Simulation summary

## Nb2RhPt (I4/mmm)
DFT (r2SCAN) results
resistivity × MFP, worst axis: 6.89 ×10⁻¹⁶ Ω m²

## MgInNpBr6 (P-31c)
r2SCAN+U results
convex hull distance ΔE_hull: 49 meV atom⁻¹
mass density: 4.39 g/cm3

## triclinic NaZnHP₂O₇ (P1̄)
DFT (r2SCAN) results
stiffness coefficient c45: 1.7 GPa
stiffness coefficient c46: -2.1 GPa
stiffness coefficient c56: 2.4 GPa

## triclinic BaGeO₂(SO₄) (P1̄)
DFT (r2SCAN) results
volume: 14.6 Å3/atom

## Mg2Ag5In3 (C2/m)
DFT (r2SCAN) results
resistivity × MFP, worst axis: 17.5 ×10⁻¹⁶ Ω m²

## orthorhombic Ac₂ClF₅ (Immm)
DFT (r2SCAN) results
shortest Ac–F bond length: 2.35 Å
shortest Ac–Cl bond length: 3.29 Å

## tetragonal SrCoIrGe₂ (I4̄m2)
DFT (r2SCAN) results
stiffness coefficient c11: 189 GPa
stiffness coefficient c12: 51.1 GPa
stiffness coefficient c13: 54.2 GPa
stiffness coefficient c33: 99.1 GPa
stiffness coefficient c44: 69.0 GPa
stiffness coefficient c66: 74.5 GPa

## monoclinic Bi₂MgVO₆ (P2₁/c)
r2SCAN+U results
V magnetic moment: 0.81 Bohr magnetons